First-principles data

r2SCAN+rVV10 run on SbC2N2F5(011) surface (Cmcm) finished: surface energy σ = 0.16 J/m²
PET-MAD-S 1.6 (machine-learned potential) run on B3 aluminum antimonide, biaxially strained by -1.2% in the (001) plane finished: strain energy = 2.032 meV per atom, mean in-plane stress σ_∥ (positive = tensile) = -0.897 GPa
r2SCAN+rVV10 run on Ba2OI2 (Ibam), at T = 300 K finished: cutoff frequency for 50% of the phonon heat transport in 100 nm grains = 39 cm^-1, cutoff frequency for 90% of the phonon heat transport in 100 nm grains = 255 cm^-1
MACE-MPA-0+D3(BJ) (machine-learned potential) run on InGaAl2O6 (C2/c) finished: B_0 = 112 GPa
r2SCAN run on Ga2Rh2Ge (P-3m1) finished: ρλ along the worst axis = 13.9 ×10⁻¹⁶ Ω m²
r2SCAN run on Li2HfF6 (P-31m) finished: theoretical density = 5.21 g/cc, formation energy with respect to competing phases = -15 meV per atom, crystal binding energy relative to isolated atoms = 5.36 eV per atom
r2SCAN run on TaTi4C4(001) surface (I4/m) finished: r2SCAN-calculated energy of nondissociative adsorption of NH3 = -1.06 eV
r2SCAN run on Pt3Pd3Ge8 (P2/m), P2/m-ordered, unlike-pair fraction 100% finished: cell parameter a = 6.852 Å, unit-cell parameter b = 3.975 Å, c lattice constant = 9.292 Å, theoretical density = 10.06 g/cc, mean nearest-neighbor separation = 2.546 Å, β angle of the conventional unit cell = 104.3 deg